DFT results

Calculations on Mg3In2Si3 (space group Immm) with SG4 yield a unit cell volume of 308.2 Å³ and a number of atoms in the cell of 16.
With r²SCAN+D3(BJ)-ATM+SOC, we obtain for tetragonal BaGaSiF (space group P4/nmm, No. 129) a unit cell volume of 171.4 Å³, a number of formula units Z of 2 and a volume per atom of 21.43 Å³.
With GGA-PBEsol, we obtain for orthorhombic MgZrRh (space group Pnma, No. 62) a unit cell volume of 213.2 Å³ and a number of atoms in the cell of 12.
With r²SCAN+U, we obtain for monoclinic KTiF3 (space group C2/m, No. 12) a unit cell volume (20 atoms) of 296.2 Å³.
With TM, we obtain for orthorhombic WAu3 (space group Pmmn, No. 59) a unit cell volume of 132.9 Å³, a number of formula units Z of 2 and a volume per atom of 16.61 Å³.
With r²SCAN, we obtain for tetragonal Ba2CdZnO2S2 (space group I-4m2, No. 119) a unit cell volume of 331.2 Å³ and a number of formula units Z of 2.
With GGA-PBEsol, we obtain for Cu2GaBSe4 (space group I-4) a unit cell volume of 302.8 Å³ and a number of atoms in the cell of 16.
With r²SCAN, we obtain for hexagonal SnW3O9 (space group P6/mmm, No. 191) a unit cell volume (Z = 1) of 180.0 Å³ and a volume per atom of 13.85 Å³.
With HSE, we obtain for monoclinic Li2MgSnSe2Te2 (space group C2, No. 5) a unit cell volume of 460.7 Å³, a number of formula units Z of 2 and a volume per atom of 28.79 Å³.
With MACE-MPA-0 (machine-learned potential), we obtain for tetragonal LiReSbBi (space group I4/mmm, No. 139) a unit cell volume of 356.1 Å³ and a number of formula units Z of 4.
With r²SCAN, we obtain for tetragonal Th3Si2 (space group P4/mbm, No. 127) a unit cell volume of 257.2 Å³, a number of formula units Z of 2 and a volume per atom of 25.72 Å³.
Calculations on rhombohedral La2CoNi (space group R3m, No. 160) with rev-vdW-DF2 yield a unit cell volume (hexagonal axes) of 304.5 Å³ and a number of formula units Z of 3.
With MACE-MPA-0 (machine-learned potential), we obtain for CeGdCuO4 (space group Cmcm) a unit cell volume (Z = 4) of 369.8 Å³.
Calculations on tetragonal ZrPd2Au (space group I4/mmm, No. 139) with PET-MAD-S 1.6 (machine-learned potential) yield a unit cell volume (8 atoms) of 134.7 Å³ and a volume per atom of 16.83 Å³.
Calculations on orthorhombic BeCd2HgSe4 (space group Pmm2, No. 25) with PET-OMat-S (machine-learned potential) yield a unit cell volume (8 atoms) of 211.3 Å³ and a volume per atom of 26.42 Å³.
With r²SCAN, we obtain for NaCl-type HfC a unit cell volume (8 atoms) of 99.93 Å³ and a volume per atom of 12.49 Å³.